monoclinic PtMg11La [C2/m, no. 12] / DFT (r2SCAN) / states at the Fermi level per eV per atom of its element (La 5d) 1.65 / states at the Fermi level per eV per atom of its element (La 4f) 0.10 / states at the Fermi level per eV per atom of its element (Pt 5d) 0.21
orthorhombic GaRbCs2Sb2 [Ibam, no. 72] / r2SCAN+rVV10 / energy above hull 16 meV/atom / cohesive energy 2.40 eV/atom / density 4.38 g/cm³ / formation energy with spin-orbit coupling -0.564 eV/atom
tetragonal In2IrMgBa [P4/mmm, no. 123] / DFT (r2SCAN) / unscreened plasma energy of free electrons 2.57 eV / least unscreened plasma energy over polarisations 2.47 eV / lowest plasmon 11.25 eV / sunlight absorbed by an opaque piece 56 % / daylight through a 10 nm film 25 % / width of hyperbolic range 0.00 eV
tetragonal Pd9TaMg2 [P4/mmm, no. 123] / DFT (r2SCAN) (remark: metallic, and in good metals electrons carry most of the heat) / bulk over shear modulus 2.59 / longitudinal sound speed 4.74 km/s / transverse sound speed 2.40 km/s / mean sound speed 2.69 km/s / Debye temperature 323 K / minimum lattice thermal conductivity 0.86 W/(m K)